Computed values

dolomite C2CaMgO6, at 300 K by DFT-r2SCAN => frequency at which the normalised accumulated lattice thermal conductivity reaches 50% 99 cm^-1, frequency at which the normalised accumulated lattice thermal conductivity reaches 90% 215 cm^-1
tetragonal BaKO4Sb [I4mm] by DFT-r2SCAN => average Bader volume of K 17.9 Å³, average Bader volume of Ba 24.0 Å³, average Bader volume of Sb 9.0 Å³, average Bader volume of O 14.5 Å³